First-principles data

At the r2SCAN level, LaYPd4Sn2 (space group P-6m2) shows a hull distance of 19 meV/atom, a cohesive energy (E_coh) of 4.76 eV per atom, an electronic density of states at the Fermi level N(EF) of 0.52 per eV per atom, an unrenormalized Sommerfeld coefficient γ0 of 9.68 mJ/(mol K²), a mass per unit volume of 8.77 g/cc and a SOC-corrected formation energy of -0.884 eV per atom.
According to PBEsol+DMFT, ZrPdSi (space group P-62m, no. 189) has an electronic specific-heat coefficient γ of 2.115 mJ/(mol K²).